Computed values

NiHf in P2<sub>1</sub>/m by AM05 → cell volume 62.40 Å³, number of formula units Z 2
ScBi<sub>2</sub>FeO<sub>6</sub> in R3 by PET-OMat-S (machine-learned potential) → unit cell volume (hexagonal axes) 403.9 Å³, number of atoms in the cell 30, volume per atom 13.46 Å³
LiAlO2 in Pmmn by DFT-HSE06 → volume of the conventional unit cell 128.8 Å³, number of formula units Z 4, volume per atom 8.050 Å³
Ag<sub>2</sub>BC<sub>2</sub> in I4/mmm by DFT-PBEsol → cell volume V (Z = 2) 121.7 Å³, volume per atom 12.17 Å³
LiCrB<sub>2</sub>O<sub>5</sub>(OH) in Cc by r2SCAN+U → unit cell volume 334.8 Å³, number of formula units Z 4
WPt<sub>3</sub> in C2/m by DFT-r2SCAN → volume of the unit cell (48 atoms) 730.1 Å³, volume per atom 15.21 Å³
HfZrSn2O8 in I-4 by MACE-MPA-0 (machine-learned potential) → cell volume 283.0 Å³, number of atoms in the cell 24
YPtAs in P6<sub>3</sub>/mmc by DFT-r2SCAN → unit-cell volume 242.3 Å³, number of formula units Z 4, volume per atom 20.19 Å³
spinel Mn<sub>2</sub>CrO<sub>4</sub> in Fd-3m by r2SCAN+rVV10 → unit-cell volume 608.2 Å³, number of atoms in the cell 56
Y<sub>3</sub>MnAl<sub>3</sub>Si<sub>2</sub> in P-62m by DFT-PBEsol (remark: not the ground state) → unit-cell volume (9 atoms) 168.2 Å³
Zr3BC3 in P4/mmm by HISS → unit cell volume 85.18 Å³, number of atoms in the cell 7
S in P3<sub>1</sub>21 by PBE+D3(BJ) → conventional cell volume 71.50 Å³, number of atoms in the cell 3
Ca<sub>3</sub>Pd in Pnma by DFT-r2SCAN → conventional cell volume 503.8 Å³, number of atoms in the cell 16
HfZrSi<sub>2</sub>O<sub>8</sub> in I-4m2 by DFT-PBEsol → conventional cell volume 259.4 Å³, number of atoms in the cell 24
AgCuGa<sub>2</sub>TeSe<sub>3</sub> in P1 by DFT-HSE06 → cell volume 199.7 Å³, number of atoms in the cell 8
ScHf<sub>5</sub>O<sub>11</sub>(OH) in P2<sub>1</sub>/c by DFT-r2SCAN → volume of the unit cell (Z = 4) 833.7 Å³
fcc Co by DFT-PBE → unit cell volume 44.08 Å³, number of atoms in the cell 4
Pb<sub>4</sub>Se<sub>2</sub>TeS in Cm by PET-OMAD-S (machine-learned potential) → unit cell volume 462.6 Å³, number of formula units Z 2
1T-ZrS<sub>2</sub> by r2SCAN+rVV10 → unit cell volume (Z = 1) 68.55 Å³, volume per atom 22.85 Å³
B<sub>2</sub>PN in Amm2 by rev-vdW-DF2 → unit cell volume (Z = 2) 97.88 Å³
Ga<sub>4</sub>Al<sub>2</sub>Sb<sub>5</sub>As in C222 by DFT-r2SCAN → conventional cell volume (Z = 2) 545.1 Å³
La2SbH3 in C2/m by DFT-r2SCAN → cell volume V (24 atoms) 452.4 Å³, volume per atom 18.85 Å³
ZrCd in P4/nmm by MACE-MPA-0 (machine-learned potential) → unit-cell volume (Z = 2) 89.31 Å³
Pt<sub>4</sub>NiCd in P4/mmm by DFT (LDA) → cell volume (6 atoms) 86.52 Å³
CrW<sub>5</sub>Os<sub>2</sub>S<sub>8</sub> in P1 by DFT-HSE06 → volume of the unit cell 251.0 Å³, number of formula units Z 1
Ca<sub>3</sub>Ni<sub>2</sub>Zn<sub>2</sub>Si<sub>4</sub> in P-3m1 by DFT-PBE → unit cell volume (11 atoms) 216.8 Å³
RuCuHg<sub>2</sub> in P4/mmm by DFT-PBE → cell volume V 67.79 Å³, number of atoms in the cell 4
SrCaCu<sub>2</sub>Ga<sub>2</sub> in P-3m1 by DFT-r2SCAN → volume of the unit cell 132.0 Å³, number of formula units Z 1
Cu<sub>6</sub>SnWSe<sub>8</sub> in F-43m by DFT-r2SCAN → cell volume 1440 Å³, number of formula units Z 4, volume per atom 22.50 Å³
HoCoSn in Pnma by DFT-r2SCAN → cell volume V (12 atoms) 247.4 Å³, volume per atom 20.62 Å³
LiZn<sub>2</sub>AlSe<sub>4</sub> in I-4 by DFT-r2SCAN → cell volume V 363.8 Å³, number of formula units Z 2
TiW<sub>3</sub> in P2/m by SevenNet-0 (machine-learned potential) → unit-cell volume (Z = 1) 64.39 Å³, volume per atom 16.10 Å³